Computed values

formula  space group  case  theory  adsorption energy of whole N2 in RPBE [eV]
Ba4ZnO  Cmcm, No. 63  (1 0 0)-oriented surface  RPBE  -0.77
Sc4SiN3  P63/mmc, No. 194  (10-10)-oriented surface  RPBE  -0.32
U2SbTe  R-3m, No. 166  (10-14)-oriented surface  RPBE  -0.37